Computed values

compound & space group & functional & remark & result \\
\hline
Sr₂OI₂ & Ibam & r²SCAN+rVV10 & - & unit cell volume 625.4 Å³; number of formula units Z 4; volume per atom 31.27 Å³ \\
Mo₂NbTaP₄ & Pmm2 & GGA-PBEsol & - & cell volume V 118.4 Å³; number of atoms in the cell 8 \\
Rb3GeO3(NH2) & P-1 & r²SCAN & - & unit cell volume 331.8 Å³; number of formula units Z 2 \\
BaLaAgS3 & Cmcm & PBE0 & - & volume of the conventional unit cell 632.4 Å³; number of atoms in the cell 24 \\
Cd₂MgS₃ & I4̄m2 & r²SCAN & - & unit cell volume (12 atoms) 293.4 Å³ \\
Cr2Ge3O10 & Cm & r²SCAN+rVV10 & - & conventional cell volume 558.6 Å³; number of atoms in the cell 60; volume per atom 9.310 Å³ \\
epsilon-tellurium tetraiodide & - & revTPSS & it relaxed far from the starting structure & cell volume (80 atoms) 5177 Å³; volume per atom 64.71 Å³ \\
ZnNiO2 & R-3m & PET-OMat-S (machine-learned potential) & - & volume of the conventional unit cell (hexagonal axes) 117.4 Å³; number of formula units Z 3 \\
BiPdLa & P6₃/mmc & r²SCAN+rVV10 & - & volume of the unit cell 157.7 Å³; number of atoms in the cell 6; volume per atom 26.29 Å³ \\
Hg3Zn3S4Se2 & P3m1 & GGA-PBEsol & - & unit cell volume (12 atoms) 278.9 Å³ \\
SnGa₂MgAs₄ & I4̄2m & r²SCAN & - & volume of the unit cell (16 atoms) 401.5 Å³ \\
Mn₂I₃Br & P3m1 & r²SCAN+U+rVV10 & - & unit cell volume 193.1 Å³; number of formula units Z 1; volume per atom 32.19 Å³ \\